Computed values

Crystal & Space group & Method & Result \\
\hline
Zn$_3$TaZr$_4$ & P4/mmm, #123 & r2SCAN & 4d-projected local density of states at the Fermi level per eV per zirconium atom 0.77; 5d-projected local density of states at the Fermi level per eV per tantalum atom 1.15; 3d-projected local density of states at the Fermi level per eV per zinc atom 0.011 \\
Al$_2$IrNiFe$_2$Mn$_2$ & P-4m2, #115 & r2SCAN & 3d-projected local density of states at the Fermi level per eV per manganese atom 0.48; 3d-projected local density of states at the Fermi level per eV per iron atom 1.09; 3d-projected local density of states at the Fermi level per eV per nickel atom 0.33; 5d-projected local density of states at the Fermi level per eV per iridium atom 0.48; 3p-projected local density of states at the Fermi level per eV per aluminum atom 0.23 \\
Mg6PtAg2 & P-3m1 & r2SCAN & 5d-projected local density of states at the Fermi level per eV per platinum atom 0.16; 4d-projected local density of states at the Fermi level per eV per silver atom 0.028 \\
Ti4SnTe8 & F-43m & r2SCAN+rVV10 & 3d-projected local density of states at the Fermi level per eV per titanium atom 1.16; 5s-projected local density of states at the Fermi level per eV per tin atom 0.12; 5p-projected local density of states at the Fermi level per eV per tin atom 0.11; 5s-projected local density of states at the Fermi level per eV per tellurium atom 0.009; 5p-projected local density of states at the Fermi level per eV per tellurium atom 0.082 \\
Al$_2$Ni$_2$Y & P4/nmm, #129 & r2SCAN & 4d-projected local density of states at the Fermi level per eV per yttrium atom 0.94; 3d-projected local density of states at the Fermi level per eV per nickel atom 0.65; 3p-projected local density of states at the Fermi level per eV per aluminum atom 0.54 \\
Au$_6$Pd$_6$Ca & Immm, #71 & r2SCAN & 3d-projected local density of states at the Fermi level per eV per calcium atom 0.12; 4d-projected local density of states at the Fermi level per eV per palladium atom 0.62; 5d-projected local density of states at the Fermi level per eV per gold atom 0.12 \\
TiRh4Al5 & P4/mmm & r2SCAN & 3d-projected local density of states at the Fermi level per eV per titanium atom 0.56; 4d-projected local density of states at the Fermi level per eV per rhodium atom 0.27; 3p-projected local density of states at the Fermi level per eV per aluminum atom 0.12 \\
LaRhBi & Pnma & r2SCAN & 5d-projected local density of states at the Fermi level per eV per lanthanum atom 0.69; 4f-projected local density of states at the Fermi level per eV per lanthanum atom 0.12; 4d-projected local density of states at the Fermi level per eV per rhodium atom 0.94; 6s-projected local density of states at the Fermi level per eV per bismuth atom 0.045; 6p-projected local density of states at the Fermi level per eV per bismuth atom 0.68 \\
Ga$_2$In$_2$Ag$_3$ & C2/m, #12 & r2SCAN & 4d-projected local density of states at the Fermi level per eV per silver atom 0.053; 5s-projected local density of states at the Fermi level per eV per indium atom 0.12; 5p-projected local density of states at the Fermi level per eV per indium atom 0.33; 4s-projected local density of states at the Fermi level per eV per gallium atom 0.11; 4p-projected local density of states at the Fermi level per eV per gallium atom 0.30 \\
RuMnZr$_2$ & P4/mmm, #123 & r2SCAN & 4d-projected local density of states at the Fermi level per eV per zirconium atom 0.61; 3d-projected local density of states at the Fermi level per eV per manganese atom 1.02; 4d-projected local density of states at the Fermi level per eV per ruthenium atom 0.38 \\
Ni$_7$Fe & Fm-3m, #225 & r2SCAN & 3d-projected local density of states at the Fermi level per eV per iron atom 0.33; 3d-projected local density of states at the Fermi level per eV per nickel atom 0.82 \\
SrCa4Pd & Immm & r2SCAN & 4d-projected local density of states at the Fermi level per eV per strontium atom 1.10; 3d-projected local density of states at the Fermi level per eV per calcium atom 0.53; 4d-projected local density of states at the Fermi level per eV per palladium atom 0.13 \\
AlNi$_3$Ti$_2$ & Cmmm, #65 & r2SCAN & 3d-projected local density of states at the Fermi level per eV per titanium atom 0.90; 3d-projected local density of states at the Fermi level per eV per nickel atom 0.44; 3p-projected local density of states at the Fermi level per eV per aluminum atom 0.20 \\
Ba4GaSi3 & Pmm2 & r2SCAN & 5d-projected local density of states at the Fermi level per eV per barium atom 0.40; 4s-projected local density of states at the Fermi level per eV per gallium atom 0.017; 4p-projected local density of states at the Fermi level per eV per gallium atom 0.67; 3p-projected local density of states at the Fermi level per eV per silicon atom 0.12 \\
Zr4CoCu3 & Pmm2 & r2SCAN & 4d-projected local density of states at the Fermi level per eV per zirconium atom 0.85; 3d-projected local density of states at the Fermi level per eV per cobalt atom 0.33; 3d-projected local density of states at the Fermi level per eV per copper atom 0.10 \\
La2Sc2Ga2O & I4/mmm & r2SCAN & 5d-projected local density of states at the Fermi level per eV per lanthanum atom 0.63; 4f-projected local density of states at the Fermi level per eV per lanthanum atom 0.057; 3d-projected local density of states at the Fermi level per eV per scandium atom 0.14; 4s-projected local density of states at the Fermi level per eV per gallium atom 0.012; 4p-projected local density of states at the Fermi level per eV per gallium atom 0.24; 2p-projected local density of states at the Fermi level per eV per oxygen atom 0.017 \\
Sc6IrCu5 & Cmmm & r2SCAN & 3d-projected local density of states at the Fermi level per eV per scandium atom 0.75; 5d-projected local density of states at the Fermi level per eV per iridium atom 0.20; 3d-projected local density of states at the Fermi level per eV per copper atom 0.12 \\
YGeS & P4/nmm, #129 & r2SCAN & 4d-projected local density of states at the Fermi level per eV per yttrium atom 0.35; 4s-projected local density of states at the Fermi level per eV per germanium atom 0.035; 4p-projected local density of states at the Fermi level per eV per germanium atom 0.44; 3p-projected local density of states at the Fermi level per eV per sulfur atom 0.053 \\
RhLi$_4$H$_5$ & I4/mmm, #139 & r2SCAN & 4d-projected local density of states at the Fermi level per eV per rhodium atom 0.51; 1s-projected local density of states at the Fermi level per eV per hydrogen atom 0.067 \\
Ga$_2$RuMgSr & P4/mmm, #123 & r2SCAN & 4d-projected local density of states at the Fermi level per eV per strontium atom 0.56; 4d-projected local density of states at the Fermi level per eV per ruthenium atom 0.26; 4s-projected local density of states at the Fermi level per eV per gallium atom 0.007; 4p-projected local density of states at the Fermi level per eV per gallium atom 0.22 \\
Tb & R-3m & r2SCAN & 5d-projected local density of states at the Fermi level per eV per terbium atom 0.76 \\
Rh4PdGa3 & P4/mmm & r2SCAN & 4d-projected local density of states at the Fermi level per eV per rhodium atom 0.93; 4d-projected local density of states at the Fermi level per eV per palladium atom 1.07; 4s-projected local density of states at the Fermi level per eV per gallium atom 0.019; 4p-projected local density of states at the Fermi level per eV per gallium atom 0.093 \\